Computed values

| compound | symmetry | method | result | lab value |
|---|---|---|---|---|
| Ag5Sc2Cl12 | C2/m | r2SCAN+rVV10 | ΔE_hull 32 meV per atom; energy of cohesion 3.52 eV/atom; electronic DOS g(E_F) 0.09 per eV per atom; unrenormalised electronic heat capacity coefficient 3.8 mJ/(mol K²); ρ 3.94 g/cm^3 | - |
| tetragonal CeGa₂Al₂ | I4/mmm, No. 139 | r²SCAN | ΔE_hull 0.0 meV per atom; energy of cohesion 3.88 eV/atom; electronic DOS g(E_F) 0.54 per eV per atom; unrenormalised electronic heat capacity coefficient 6.35 mJ/(mol K²); ρ 5.60 g/cm^3 | Sommerfeld coefficient 80 mJ/(mol K²) |
| monoclinic WMoSi₄ | C2/m, No. 12 | r²SCAN | ΔE_hull 1 meV per atom; energy of cohesion 5.77 eV/atom; electronic DOS g(E_F) 0.07 per eV per atom; unrenormalised electronic heat capacity coefficient 0.96 mJ/(mol K²); ρ 8.11 g/cm^3; E_form (SOC) -0.379 eV/atom | - |
| hexagonal Pd₃Au₃Al₂ | P6̄2m, No. 189 | r²SCAN | ΔE_hull 51 meV per atom; energy of cohesion 4.22 eV/atom; electronic DOS g(E_F) 0.41 per eV per atom; unrenormalised electronic heat capacity coefficient 7.76 mJ/(mol K²); ρ 12.75 g/cm^3; E_form (SOC) -0.508 eV/atom | - |
| cubic ZrWFe₄ | F4̄3m, No. 216 | r²SCAN | ΔE_hull 159 meV per atom; energy of cohesion 5.34 eV/atom; electronic DOS g(E_F) 0.94 per eV per atom; unrenormalised electronic heat capacity coefficient 13.26 mJ/(mol K²); ρ 9.95 g/cm^3; E_form (SOC) 0.053 eV/atom | - |
| C40 VGe₂ | - | r²SCAN | ΔE_hull 95 meV per atom; energy of cohesion 4.27 eV/atom; electronic DOS g(E_F) 0.38 per eV per atom; unrenormalised electronic heat capacity coefficient 2.70 mJ/(mol K²); ρ 7.52 g/cm^3 | - |
| orthorhombic CaAgZn₁₀ | Pmmm, No. 47 | r²SCAN | ΔE_hull 105 meV per atom; energy of cohesion 1.73 eV/atom; electronic DOS g(E_F) 0.31 per eV per atom; unrenormalised electronic heat capacity coefficient 8.8 mJ/(mol K²); ρ 6.78 g/cm^3 | - |
| monoclinic Sc₂VCo₂ | C2/c, No. 15 | r²SCAN | ΔE_hull 116 meV per atom; energy of cohesion 4.56 eV/atom; electronic DOS g(E_F) 0.83 per eV per atom; unrenormalised electronic heat capacity coefficient 9.75 mJ/(mol K²); ρ 5.40 g/cm^3 | - |